DFT results

ordered Mg₀.₅Zn₀.₅GeAs₂ (I4̄, No. 82) was studied in DFT-LDA (remark: doubtful: it includes the strain energy of another functional's geometry), where its mixing energy relative to MgGeAs₂ and ZnGeAs₂ in the I4̄2d structure equals 12.81 meV atom⁻¹.